DFT results

r²SCAN with the RPA's correction run on lanthanum titanium oxide (La4Ti3O12) (R-3, rhombohedral), neutral V_O defect finished: oxygen vacancy energy E_vac with the random-phase approximation (RPA) correction = 6.26 eV